formula, space group, theory, Abbe number (νd), polarization anisotropy of the absorption onset [eV], IPA optical dielectric constant, theoretical maximum solar cell efficiency for a film 500 nm thick [%], linear absorption coefficient at a wavelength of 589 nm [per μm]
Bi2O3, Pccn, r²SCAN with independent particles and HSE06's gap, 18.1, 0.49, 4.70, 0.7, 0.00